CaHfN2 [R-3m], (10-14) surface; r²SCAN (remark: on (10−14), N next to Ca, H to Ca and N); r2SCAN E$_{act}$ for NH$_{3}$_ads dissociation 0.33 eV; E$_{TS}$ for NH$_{3}$ dissociation in r2SCAN -0.27 eV